Simulation summary

## titanium copper antimonide Ti3Cu3Sb4 (space group P3m1)
r2SCAN+rVV10 results
unit-cell volume: 1565 Å³
number of atoms in the cell: 80
volume per atom: 19.56 Å³

## SrSeO3 (space group Pnma)
DFT-r2SCAN results
unit-cell volume (Z = 4): 306.3 Å³
volume per atom: 15.31 Å³

## Ru3Al2Ge (space group P2/m)
DFT-PBEsol results
unit-cell volume (Z = 1): 79.19 Å³

## BaPb2P2 (space group P-3m1)
DFT-PBEsol results
unit-cell volume (5 atoms): 147.7 Å³

## gold nickel antimonide AuNiSb2 (space group P-3m1)
PET-OMat-S (machine-learned potential) results
unit-cell volume (Z = 1): 83.62 Å³

## intermetallic Au6InAl3 (space group P21/m)
DFT-r2SCAN results
unit-cell volume: 369.4 Å³
number of formula units Z: 2

## intermetallic Cr4Mo (space group R-3m)
PET-OMat-S (machine-learned potential) results
unit-cell volume (hexagonal axes): 187.4 Å³
number of atoms in the cell: 15

## ordered W0.5Mo0.5 (space group Ama2)
PET-OMat-S (machine-learned potential) results
unit-cell volume: 259.7 Å³
number of atoms in the cell: 16

## intermetallic Ni8Al (space group I4/mmm)
DFT-HSE06 results
remark: doubtful
unit-cell volume: 202.8 Å³
number of atoms in the cell: 18
volume per atom: 11.26 Å³

## ZrNaPO5 (space group C2/c)
DFT-r2SCAN results
unit-cell volume (32 atoms): 409.3 Å³

## zirconium tantalum nitride Zr2TaN3 (space group Immm)
DFT-r2SCAN results
unit-cell volume (12 atoms): 138.2 Å³
volume per atom: 11.52 Å³

## LiGaO2 (space group I41/amd)
DFT-PBEsol results
unit-cell volume (Z = 4): 139.2 Å³

## ordered Mg0.75Cd0.25S (space group Cmmm)
r2SCAN+rVV10 results
unit-cell volume (16 atoms): 291.2 Å³

## Te4S (space group C2)
r2SCAN+rVV10 results
unit-cell volume (Z = 6): 956.4 Å³
volume per atom: 31.88 Å³

## Al5As3Se3 (space group Pmm2)
SevenNet-0 (machine-learned potential) results
unit-cell volume (Z = 1): 270.6 Å³

## W3TaS7Se (space group P3m1)
GFN1-xTB (tight binding) results
unit-cell volume: 206.3 Å³
number of atoms in the cell: 12
volume per atom: 17.19 Å³

## ordered AlAs0.5Sb0.5 (space group R3m)
PET-OMAD-S (machine-learned potential) results
unit-cell volume (hexagonal axes, 12 atoms): 311.2 Å³

## CoC6H2O4N2·4H2O (space group C2/c)
r2SCAN+rVV10 results
unit-cell volume: 980.6 Å³
number of formula units Z: 4

## tantalum hafnium molybdenum phosphide TaHfMoP3 (space group R3)
PET-OMAD-S (machine-learned potential) results
unit-cell volume (hexagonal axes): 281.7 Å³
number of atoms in the cell: 18

## ZrMn6AlSn5 (space group P-6m2)
DFT-PBEsol results
unit-cell volume (Z = 1): 209.8 Å³
volume per atom: 16.14 Å³

## Ru2Cr2La3SrO12 (space group Pmc21)
DFT-r2SCAN results
unit-cell volume (Z = 2): 482.0 Å³

## intermetallic MnPt2Sn4 (space group R-3m)
DFT-r2SCAN results
unit-cell volume (hexagonal axes): 454.0 Å³
number of formula units Z: 3

## LiRbH2Br3Cl (space group P1)
DFT-PBEsol results
unit-cell volume: 205.1 Å³
number of formula units Z: 1
volume per atom: 25.64 Å³

## zirconium telluride ZrTe (space group P63mc)
PET-OMAD-S (machine-learned potential) results
unit-cell volume (4 atoms): 108.2 Å³

## PdSe2Br2Cl4 (space group P-1)
rVV10 results
unit-cell volume (Z = 1): 253.9 Å³

## CuInSeS (space group Cc)
DFT-r2SCAN results
unit-cell volume: 365.1 Å³
number of formula units Z: 4
volume per atom: 22.82 Å³

## intermetallic Y3PdZn2 (space group P4/mmm)
AM05 results
unit-cell volume (6 atoms): 128.9 Å³

## N8H22P6O18 (space group P-1)
r2SCAN+rVV10 results
unit-cell volume (54 atoms): 504.9 Å³
volume per atom: 9.350 Å³

## copper indium aluminum sulfide Cu2InAlS4 (space group I-42m)
PBEsol+U results
unit-cell volume: 309.7 Å³
number of formula units Z: 2

## cadmium scandium hafnium nitride CdScHf2N2 (space group P63/mmc)
DFT-r2SCAN results
unit-cell volume (Z = 2): 179.9 Å³
volume per atom: 14.99 Å³

## calcium palladium germanide Ca4Pd6Ge7 (space group Im-3m)
DFT-r2SCAN results
unit-cell volume: 652.5 Å³
number of formula units Z: 2

## ordered Cd0.5Zn0.5S (space group R3m)
DFT-PBEsol results
unit-cell volume (hexagonal axes): 263.1 Å³
number of atoms in the cell: 12